We ran DFT (r2SCAN) on Sr2Ti3O8 in C2/m and found that its unit-cell volume is 306.8 Å³ and its number of formula units Z is 2.
When Ga3AlPBi2As in Pmm2 is calculated with PET-MAD-S 1.6 (machine-learned potential), the volume of the conventional unit cell (8 atoms) is 211.7 Å³.
When cubic caesium lead bromide is calculated with SevenNet-0 (machine-learned potential), the cell volume is 216.9 Å³ and the number of atoms in the cell is 5.
When dirubidium carbonate (Rb2CO3) in P63/mcm is calculated with MACE-MPA-0 (machine-learned potential), the unit cell volume is 215.3 Å³, the number of atoms in the cell is 12 and the volume per atom is 17.94 Å³.
When Y4As2Se3 in C2/m is calculated with r2SCAN+rVV10, the conventional cell volume (108 atoms) is 2885 Å³ and the volume per atom is 26.71 Å³.
When ScPdP in P-62m is calculated with DFT-PBEsol, the cell volume V (Z = 3) is 138.4 Å³.
We ran mBEEF on vanadium(IV) oxide(R) and found that its unit cell volume is 59.06 Å³ and its number of formula units Z is 2.
We ran DFT (r2SCAN) on Zn12Al17 in I-43m and found that its unit cell volume (58 atoms) is 899.6 Å³.
We ran DFT-PBEsol on NbCu in R-3m and found that its volume of the unit cell (hexagonal axes, Z = 3) is 88.99 Å³.
We ran DFT (r2SCAN) on LiTb3GeTe3 in Pm-3m and found that its volume of the unit cell is 225.2 Å³, its number of atoms in the cell is 8 and its volume per atom is 28.15 Å³.
When NbCo6Ag5 in Cmmm is calculated with hybrid DFT (HSE06) (remark: doubtful), the conventional cell volume (24 atoms) is 367.2 Å³.
We ran DFT (r2SCAN) on La2PtSi3 in P6/mmm and found that its unit-cell volume is 264.1 Å³, its number of atoms in the cell is 12 and its volume per atom is 22.01 Å³.
We ran DFT (r2SCAN) on SrPbFeTaO6 in F-43m (remark: not the ground state) and found that its unit-cell volume is 507.9 Å³ and its number of atoms in the cell is 40.
We ran HISS on Al2PAs in P3m1 and found that its cell volume is 257.5 Å³ and its number of formula units Z is 3.
When GaAl2As3 in C222 is calculated with DFT-PBEsol, the volume of the conventional unit cell is 547.0 Å³ and the number of formula units Z is 4.
We ran DFT-PBE on Hf3Ge3N8 in R3 and found that its volume of the unit cell (hexagonal axes, Z = 3) is 572.1 Å³.
We ran hybrid DFT (HSE06) on NbMoCr3C2 in Cm and found that its conventional cell volume is 147.0 Å³ and its number of formula units Z is 2.
We ran PET-OMat-S (machine-learned potential) on NbNiGe in P4/nmm and found that its unit-cell volume is 87.27 Å³ and its number of atoms in the cell is 6.
When IrSn2 in Fm-3m is calculated with hybrid DFT (HSE06), the cell volume is 254.9 Å³ and the number of formula units Z is 4.
When PdNiSn in P42/mmc is calculated with DFT (r2SCAN), the conventional cell volume (Z = 2) is 102.3 Å³.
We ran DFT (r2SCAN) on CsGaSCl2 in Immm and found that its conventional cell volume (Z = 4) is 676.0 Å³.
We ran RPBE on ZrTi3Si4 in Pm and found that its conventional cell volume is 128.0 Å³, its number of atoms in the cell is 8 and its volume per atom is 16.01 Å³.
We ran DFT (r2SCAN) on CuInSn2O6 in R3 and found that its unit cell volume (hexagonal axes) is 372.8 Å³ and its number of atoms in the cell is 30.
We ran MACE-MPA-0 (machine-learned potential) on Cu2AsCl in P3m1 and found that its unit cell volume (Z = 1) is 78.14 Å³ and its volume per atom is 19.54 Å³.